Calculated properties

alpha-LiSiNO
functional: vdW-DF-C09
unit cell volume: 158.9 Å³
number of atoms in the cell: 16

RhSn10Ge4SbO32 (P1, no. 1)
functional: HSE
unit cell volume: 536.6 Å³
number of atoms in the cell: 48

CuMg14ZnO16 (Pmmm, no. 47)
functional: r2SCAN+U
unit cell volume (32 atoms): 298.6 Å³

Ti3SnSi4S16 (I-4m2, no. 119)
functional: PET-MAD-S 1.6+D3(BJ) (machine-learned potential)
unit cell volume (Z = 2): 1082 Å³